First-principles data

tetragonal CrNiAl2 [No. 123]
functional: r²SCAN
energy of formation: -0.36 eV per atom

Rh2CrGa [I4/mmm]
functional: r²SCAN
energy of formation: -0.49 eV per atom

Ta4GeSiN2 [P-6m2]
functional: SCAN
remark: doubtful: it includes the strain energy of another functional's geometry
energy of formation: -0.55 eV per atom

monoclinic Sc4Ti2C3S3 [No. 15]
functional: r²SCAN
energy of formation: -1.48 eV per atom